Simulation summary

Formula  Space group  Case  observed  Functional  Remark  Result
LaCrOS2  Pnma  at 600 K  -  DFT-r2SCAN  -  lattice thermal conductivity (a) 2.5 W/(m K); lattice thermal conductivity (b) 5.8 W/(m K); lattice thermal conductivity (c) 2.0 W/(m K)
FePS3  C2/m  -  -  HSEsol  -  calculated least direct gap 2.41 eV
Ca2LaCu2GaO7  Ima2  -  -  r²SCAN shifted to the HSE06 gap  -  refractive index at 589 nm (along a) 2.00; refractive index at 589 nm (along b) 2.46; refractive index at 589 nm (along c) 2.43
MgNiGeO4  Imma  -  -  r²SCAN+U  -  formation energy -2.1 eV per atom
V2O(PO4)2  Pnma  -  -  r²SCAN+U  -  electron density of states mass 17 m_e; effective density of conduction states at 300 K 1.7e+21 per cm³; distance to the next conduction band of its spin 0.00 eV; distance to the conduction bottom of the other spin 0.88 eV; hole mass 22 m_e; hole density of states mass 11 m_e
KLi2Cu2As2  R-3m  -  -  DFT-r2SCAN  -  interband ε2 (0.5 eV) 3.3; interband ε2 (0.75 eV) 15; interband ε2 (1 eV) 8.5; interband ε2 (1.25 eV) 1.7; interband ε2 (1.5 eV) 0.71; interband ε2 (2 eV) 3.9
Ba2CoO4  P21/c  -  -  r²SCAN+U  -  mean Bader basin volume (Ba) 23.7 Å³; mean Bader basin volume (Co) 8.8 Å³; mean Bader basin volume (O) 15.7 Å³
Cu2OsTaO6  R-3  -  -  r²SCAN+U  -  lowest optical vibration at Γ 76 cm⁻¹; highest vibration at Γ, without the longitudinal shift 833 cm⁻¹
CaNbGe3  P63/mmc  -  -  DFT-r2SCAN  -  mean Bader basin volume (Ca) 14.1 Å³; mean Bader basin volume (Nb) 16.1 Å³; mean Bader basin volume (Ge) 24.0 Å³
ZnInON  Pca21  -  -  DFT-HSE06  -  complexity factor of the holes in HSE06 1.9; hole mass in HSE06, in the lightest direction 1.24 mₑ; hole mass in HSE06, in the heaviest direction 14.62 mₑ; least vertical distance from the holes' band to the next, near its edge, in HSE06 0.02 eV; assured complexity factor of the holes in HSE06 1.8; assured density-of-states mass of the holes in HSE06 2.66 mₑ
PaIBr3  C2/m  -  -  r²SCAN+rVV10  -  mean electron effective mass 13.00 electron masses
Ba3MgGeN4  Pnna  (001) surface, ending in 3 Ba over 2 N  -  DFT-r2SCAN  -  empty surface states below conduction bottom 0.76 eV; tensile surface stress averaged over directions 1.2 N/m
hexagonal WN(10-10) on cubic MgO(100)  -  -  -  r²SCAN+rVV10 with HSE06 band edges  this method failed a lab check: a barrier's change between two metals on one substrate  electron barrier 3.11 eV; hole barrier 3.58 eV
YNi4In  F-43m  -  a = 7.034 Å (MgCu4Sn type)  DFT-r2SCAN  -  lattice constant a 6.994 Å; density 8.514 g/cm³; mean distance to the nearest neighbour 2.599 Å; mean distance from Ni to its 6 nearest neighbours 2.473 Å
CdSiP2  I-42d  electrons  -  HSE06 + spin-orbit coupling  -  Seebeck coefficient at 300 K (doping 1e+18 per cm³) -361 μV/K; Seebeck coefficient at 300 K (doping 1e+19 per cm³) -175 μV/K; Seebeck coefficient at 300 K (doping 1e+20 per cm³) -57 μV/K
hexagonal MoTe2(0001) with a rhombohedral RbNdS2(0001) overlayer  -  -  -  r²SCAN+rVV10 with HSE06 band edges  4f levels left out  valence offset (film less substrate) 0.661 eV; conduction offset (film less substrate) 2.53 eV
Y2PdGe  Amm2  -  -  TM  doubtful: it includes the strain energy of another functional's geometry  formation energy -0.9 eV per atom
scheelite-type ScVO4  -  positive charge carriers (holes)  -  HSE06 + spin-orbit coupling  -  Seebeck coefficient at 300 K (doping 1e+18 per cm³) 738 μV/K; Seebeck coefficient at 300 K (doping 1e+19 per cm³) 540 μV/K; Seebeck coefficient at 300 K (doping 1e+20 per cm³) 343 μV/K; Seebeck coefficient at 300 K (doping 1e+21 per cm³) 158 μV/K
CaRhAs  P-62m  -  -  DFT-r2SCAN  -  absorption of a small sphere in water (400 to 700 nm) 23 μm²/μm³; absorption of a small sphere in water (700 to 1350 nm) 6.2 μm²/μm³
SrSnSe2  Pmc21  -  -  DFT-PBEsol  -  elastic Debye temperature 208.7 K
Ho2GaSi(111) surface  P21/m  -  -  DFT-r2SCAN  -  work function 3.7 eV
SrLaAgSe2S  Cmcm  -  -  r²SCAN+rVV10  -  field gradient Vzz (La) 2.37 ×10²¹ V/m²; field gradient's asymmetry (La) 0.11; quadrupole coupling size (La) 11.8 MHz; highest NQR line (La) 2.53 MHz; field gradient Vzz (Se) 12.3 ×10²¹ V/m²; field gradient's asymmetry (Se) 0.10
ZrCoSi  P4/nmm  -  -  DFT-r2SCAN  -  net magnetic moment 0.0 μB per atom
Am2O2Cl  P-3m1  -  -  DFT-r2SCAN  -  site moments (Am) 5.72 μB; site moments (O) -0.06 μB
MnPtF6  R-3  -  -  r²SCAN+U  -  mean electron effective mass 7.50 electron masses
SrNi4As2  Cmmm  -  -  DFT-r2SCAN  -  absorption of a small sphere in water (400 to 700 nm) 27 μm²/μm³; absorption of a small sphere in water (700 to 1350 nm) 6.8 μm²/μm³
Ti3TaNi2  P4/mmm  -  -  DFT-r2SCAN  -  width of hyperbolic range 0.00 eV; mean interband ε2 from 800 to 2500 nm 54
PbErCuSe3  Pnma  -  -  DFT-r2SCAN  -  rms displacement along one axis at 298 K (Pb) 0.177 Å; rms displacement along one axis at 298 K (Er) 0.097 Å; rms displacement along one axis at 298 K (Cu) 0.130 Å; rms displacement along one axis at 298 K (Se) 0.100 Å
MgS  R3m  mobile electrons  -  r²SCAN + spin-orbit coupling  -  highest power factor over relaxation time (900 K) 33 ×10¹⁰ W/(m K² s)
LiSrGaN2  P-1  -  -  r²SCAN+U ΔSCF, scaled to measurement  -  estimated energy of Ce³⁺'s lowest 4f-5d absorption 1.90 eV
Li5TaO5  C2/m  lithium-site vacancy, site at 0 0 0, multiplicity 2, Wyckoff letter a  -  r²SCAN with HSE06 band edges  -  transition level above valence band (0/-1) 1.44 eV; transition level below conduction band (0/-1) 3.93 eV
inverse spinel Mg2SnO4  Imma  at a temperature of 600 K  -  DFT-r2SCAN  -  cubic forces at classical thermal displacements percent of harmonic 22; four phonon percent of heat carrying phonons scattering 6; tunnelling percent of conductivity 6